First-principles data

At the HSE06 + spin-orbit coupling level, free holes in ordered Mg0.5Cd0.5SnP2 (space group I-4, #82) shows a largest ratio of power factor to scattering time at 300 K of 15 ×10¹⁰ W/(m K² s), a largest ratio of power factor to scattering time at 600 K of 43 ×10¹⁰ W/(m K² s) and a largest ratio of power factor to scattering time at 900 K of 73 ×10¹⁰ W/(m K² s).

At the r²SCAN level, Ca4Ir8As7 (space group P21/m) shows a ⟨q_Bader⟩(Ca) of 1.44 e, a ⟨q_Bader⟩(Ir) of -0.66 e and a ⟨q_Bader⟩(As) of -0.07 e.

At the r²SCAN level, SmRhBi intermetallic (space group Pnma, #62) shows a free-carrier plasma energy without interband screening of 3.45 eV, a minimum principal-axis bare plasma energy ħω_p,min of 3.03 eV, a lowest plasmon energy of 13.62 eV, a solar energy absorption of an opaque layer of 53 %, a T_lum (film thickness 10 nm) of 31 % and a width of the energy range where the principal components of Re ε differ in sign of 0.00 eV.

At the r²SCAN+rVV10 level, a nanosheet of SnB2O3F2 (space group P31m, #157) (2-layer) shows a cleaving energy of 1.99 J/m^2.

According to GGA-PBEsol, Ni2Ag3 intermetallic (space group R-3m, #166) has a lowest zone-center optical phonon frequency (negative if imaginary) of 55.00 cm-1.

At the PBEsol + spin-orbit coupling level, SrZnSn intermetallic (space group P63/mmc, #194) shows an a-axis resistivity at 300 K of 54 micro-ohm cm and a resistivity parallel to c at 300 K of 250 micro-ohm cm.

At the r²SCAN+U level, the (101) surface of MnF4 (space group I41/a) (ending in 2 F (out of 3 F) over F, F (out of 3 F) and Mn) shows a local moment on the manganese atoms nearest the surface of 2.35 μB.

At the r²SCAN level, Hf4AlAsN2 (space group P-6m2, #187) shows an ωp of 3.33 eV, a root-mean-square Fermi velocity of 4.74 ×10⁵ m/s, a λ × ρ0 of 21.7 ×10⁻¹⁶ Ω m², a smallest principal plasma frequency of 2.79 eV, a plasma frequency along the direction where it is highest of 3.57 eV and a ρλ product along the best axis of 19.6 ×10⁻¹⁶ Ω m².

According to r²SCAN+rVV10, KAg2AsBr6 (space group R3, #146) has an effective mass of electrons in the (001) plane of 0.74 m₀ and a c-axis electron effective mass of 1.8 m₀.

At the r²SCAN level, TaWIr6 intermetallic (space group P4/mmm, #123) shows an a-axis length of 5.496 Å, a cell length c of 3.881 Å, a mass per unit volume of 21.50 g/cm3 and a mean NN distance of 2.724 Å.

At the HSE level, the silver zirconium fluoride Ag2ZrF6 (space group P42/mnm, #136) shows a computed direct gap Eg^dir of 4.39 eV and a computed electronic band gap Eg with SOC included of 4.32 eV.

According to r²SCAN, Sc5PtAg4 intermetallic (space group P4/mmm, #123) has a free-carrier plasma energy without interband screening of 4.97 eV, a minimum principal-axis bare plasma energy ħω_p,min of 4.36 eV, a lowest plasmon energy of 11.34 eV, a plasmonic figure of merit −ε′/ε″ at 633 nm of 0.44, a solar energy absorption of an opaque layer of 40 % and a T_lum (film thickness 10 nm) of 54 %.

According to r²SCAN, with independent particles, the lithium magnesium chromium selenide LiMgCr4Se8 (space group F-43m, #216) has an imaginary refractive index k of the film at 365 nm of 1.35 and a 365 nm refractive index (RI) of the film of 2.66.

According to HSE, MnIn2Cl2F2 (space group C2/m, #12) has a maximum absolute local magnetic moment on Mn (atomic-sphere integration) of 4.20 μB.

At the r²SCAN level, the (10-10) face of osmium boride Os3B4 (space group P63/mmc, #194) shows a work function φ of 5.11 eV.

According to r²SCAN+rVV10, La2O3-HfO2-ZrO2 glass (44.1 mol% HfO2 and 8.8 mol% ZrO2, balance La2O3) (remark: a learned potential made the glass; this method failed its lab check; its conductivities tend to be low) has an Allen–Feldman thermal conductivity κAF at T = 600 K of 0.852 W/m-K.